## AlScCO (#186), Zr<sub>Sc</sub>
r2SCAN with HSE06 band edges results
remark: further charges may be stable
no. of unpaired electrons for defect charge +1: 0.00
no. of unpaired electrons for defect charge 0: 1

## Bi<sub>2</sub>PbBaK<sub>2</sub> (#26)
r2SCAN+rVV10 results
B/G: 2.43
longitudinal speed of sound: 2.40 km s⁻¹
transverse sound velocity: 1.24 km s⁻¹
average speed of sound: 1.39 km s⁻¹
θ<sub>Debye</sub>: 121 K
minimum lattice thermal conductivity: 0.23 W m-1 K-1

## Ni2Si (Pnma), (210) surface, no spin
DFT (r2SCAN) results
γ<sub>surf</sub>: 1.88 J/m2

## Pt(100) on an AlGaN<sub>2</sub>(010) [wurtzite (10-10)] substrate
r2SCAN+rVV10 with HSE06 band edges results
remark: this method failed a lab check: a barrier's change between two metals on one substrate
φ<sub>Bn</sub>: 2.65 eV
φ<sub>Bp</sub>: 1.74 eV

## PtYAs (#194)
PBEsol + SOC results
ħω_p: 3.0 eV
v<sub>F</sub>,rms: 0.54 ×10⁶ m/s
ω<sub>log</sub>: 7.9 meV
α²F(ω)/ω-weighted RMS phonon energy: 12 meV
product λ⟨ω²⟩ of electron-phonon coupling strength and mean-square phonon energy: 54 meV²
energy below which phonons contribute 50% of the EPC constant λ: 8.2 meV

## GaNiPt<sub>2</sub> (#123)
HSE12 results
near-Fermi-level density of states (DOS, window half-width ≈ 0.4 eV): 0.567 states/eV per atom

## CaTiO<sub>3</sub>/4H-SiC
dielectric-dependent PBE0 results
remark: a learned potential made the glass
calculated forbidden gap width of the dielectric: 5.73 eV

## GaCuI<sub>4</sub> (#82)
r2SCAN+rVV10 results
elastic tensor component C<sub>11</sub>: 21.6 GPa
elastic tensor component C<sub>12</sub>: 6.1 GPa
elastic tensor component C<sub>13</sub>: 13.8 GPa
elastic tensor component C<sub>33</sub>: 27.7 GPa
elastic tensor component C<sub>44</sub>: 15.8 GPa
elastic tensor component C<sub>66</sub>: 9.9 GPa

## Ti3Ta2AlC2 (P3m1)
DFT (PBEsol) results
formation energy from the elements: -0.55 eV per atom

## La<sub>4</sub>PCl<sub>5</sub> (#12)
r2SCAN+rVV10 results
density of states at the Fermi level: 0.37 per eV per atom

## TlSbF<sub>4</sub> (#5), ε<sub>biax</sub> = -2% in the (001) plane
revTPSS results
calculated E<sub>g</sub> (direct): 4.408 eV

## Sn<sub>2</sub>PdSc<sub>6</sub> (#189)
DFT (r2SCAN) results
formation energy from the elements: -0.64 eV per atom